DFT results

Formula; Symmetry; Functional; Result
Ni6Al2O9; P-31m; r2SCAN+U; unit cell volume (Z = 1) 156.4 Å³
LaIrSb; P63/mmc; PET-OMat-S (machine-learned potential); "unit cell volume (6 atoms) 151.0 Å³; volume per atom 25.17 Å³"